Calculated properties

At the MS1 level, cubic HfFe4Pd (F-43m, cubic) shows a magnetic moment of 8.69 μB/formula unit.
At the HSE06 level, orthorhombic BeSi3O7 (Aem2, orthorhombic) shows a magnetic moment per formula unit of 0.00 μB.